Calculations on cubic RuYLiH6 (space group #216) with r²SCAN yield an E_form of -0.62 eV/atom.
With PBEsol, we obtain for orthorhombic MoV2O8 (space group #35) ((001) in-plane biaxial strain of -2%) a lowest ω_opt(Γ) (< 0 if imaginary) of -112.0 cm⁻¹, an ε∞ (isotropic average) of 5.801 and a directionally averaged long-wavelength refractive index of 2.409.
Calculations on cubic Na2KSb (space group #225) with r2SCAN+rVV10 yield an effective mass of electrons of 0.15 mₑ.
Calculations on Pt6AuSb (space group Fm-3m) with SG4 yield an E_form of -0.11 eV/atom.
Calculations on Gd3MgAlS7 (space group P63) with r²SCAN yield an elastic shear modulus of 38.2 GPa, a Young's modulus E of 95.2 GPa, a Poisson coefficient of 0.24, a mass density of 4.86 g/cm³, an inverse volume compressibility of 62.1 GPa and a universal elastic anisotropy (AU) of 0.11.
Calculations on MgZnO2 (space group P4/nmm) (at 3 GPa) with PET-OMAD-S (machine-learned potential) yield an orientation-averaged phonon thermal conductivity at room temperature of 12.12 W m⁻¹ K⁻¹, a phonon thermal conductivity κph in the plane normal to c at room temperature of 12.58 W m⁻¹ K⁻¹, a lattice thermal conductivity parallel to c (300 K) of 11.19 W m⁻¹ K⁻¹ and an average κL at room temperature (isotopically pure) of 12.38 W m⁻¹ K⁻¹.
With HSE06+D3, we obtain for β-MoAg2O4 (remark: D3 may have made this false) a lattice parameter a of 9.258 Å. Measurements on MoAg2O4 (Fd-3m) find a = 9.279 Å (cubic).
With r2SCAN+U+rVV10, we obtain for tetragonal CuLiO (space group #139) an elastic shear modulus of 35 GPa and a Young's modulus E of 91 GPa.
With r2SCAN+rVV10, we obtain for monoclinic MnCu2Rb2Te4 (space group #12) a magnetization M of 0.41 μ_B/atom.
With PET-MAD-S 1.6 (machine-learned potential), we obtain for PbPo (space group Fm-3m) an E_form of -0.28 eV/atom.
With r²SCAN, we obtain for trigonal LuLi3Sb2 (space group #164) a mean net atomic charge of Li from Bader analysis of 0.86 e, a mean net atomic charge of Lu from Bader analysis of 1.71 e and a mean net atomic charge of Sb from Bader analysis of -2.14 e.
Calculations on CaRhGeSi2 (space group I4mm) with r²SCAN yield a reflectance (λ = 450 nm) of 51 %, a reflectance (λ = 550 nm) of 52 %, a reflectance (λ = 633 nm) of 61 % and a reflectance (λ = 650 nm) of 62 %.